At the DFT-LDA level, InAl4P3As2 in R3m (at 1.5 GPa) shows a volume of 21 Å³/atom.

At the r2SCAN+SOC level, Au₂La₃Si₄ in C2/m, no. 12 shows a volume of 23 Å³/atom.

At the r2SCAN+rVV10 level, CrInTe₂ in P-3m1, no. 164 shows an elastic constant (C11) of 73.1 GPa, an elastic constant (C12) of 33.6 GPa, an elastic constant (C13) of 28.1 GPa, an elastic constant (C33) of 57.8 GPa, an elastic constant (C44) of 23.7 GPa and an elastic constant (C14) of -5.8 GPa.

At the HSE06 hybrid DFT level, IGZO in Cmcm, no. 63 shows a calculated band gap of 2.7 eV. In the lab, ZnInGaO4 (phase not stated) shows a band gap of 3.4 eV.

At the MACE-MPA-0 (machine-learned potential) level, Ca₄F₄STe in Cmmm, no. 65 (+2.4% uniaxial strain along [010]) shows an energy relative to the unstrained cell of 3.492 meV/atom and a uniaxial stress, positive in tension of 2.516 GPa.

At the r2SCAN meta-GGA level, Ti5Pd4In in Pmmm shows an elastic constant (C44) of 74.6 GPa, an elastic constant (C55) of 26.4 GPa and an elastic constant (C66) of 83.0 GPa.

At the r2SCAN meta-GGA level, AuBi₂Rh in P-3m1, no. 164 shows a volume of 23 Å³/atom.

According to r2SCAN meta-GGA, La4Pd3Al in Pmm2 has a resistivity times mean free path along worst axis of 38.0 ×10⁻¹⁶ Ω m².

At the r2SCAN+SOC level, PdTeY₂ in R-3m, no. 166 shows a calculated band gap of 0.0 eV.

According to r2SCAN+rVV10, Cs₃La₂NpSe₆ in C2/m, no. 12 has a field gradient Vzz (La) of 4.78 ×10²¹ V/m², a field gradient's asymmetry (La) of 0.04, a quadrupole coupling size (La) of 23.8 MHz and a highest NQR line (La) of 5.10 MHz.

According to r2SCAN meta-GGA, AcInMgZn₂ in I-4m2, no. 119 has a resistivity times mean free path along worst axis of 16.6 ×10⁻¹⁶ Ω m².

According to PBEsol+DMFT, chromium tritelluride in P2₁/m, no. 11 has a largest lasting moment of a d shell in the paramagnet of 2.543 μB and a largest instantaneous moment of a d shell of 2.981 μB.

According to r2SCAN0, Ag₂NaS₃SeV in Cm, no. 8 has a calculated band gap of 2.5 eV.

At the r2SCAN meta-GGA level, Ag₃La₂Sn₄Zn in P-4m2, no. 115 shows a permittivity at 633 nm (ε1) of 0.63 and a permittivity at 633 nm (ε2) of 23.

According to r2SCAN meta-GGA, Cu₅Sc₆Zn in Cmmm, no. 65 has an electrons per atom (filled shells, Sc 3d) of 2.0, a band centre from the Fermi level (filled shells, Sc 3d) of -1.86 eV, an electrons per atom (filled shells, Cu 3d) of 9.7, a band centre from the Fermi level (filled shells, Cu 3d) of -3.35 eV, an electrons per atom (filled shells, Zn 3d) of 9.9 and a band centre from the Fermi level (filled shells, Zn 3d) of -7.34 eV.

At the r2SCAN meta-GGA level, Ni13As2 in P-1 shows an electrons per atom (filled shells, Ni 3d) of 8.8, a band centre from the Fermi level (filled shells, Ni 3d) of -2.18 eV, an electrons per atom (filled shells, As 4s) of 1.7, a band centre from the Fermi level (filled shells, As 4s) of -12.63 eV, an electrons per atom (filled shells, As 4p) of 3.8 and a band centre from the Fermi level (filled shells, As 4p) of -5.69 eV.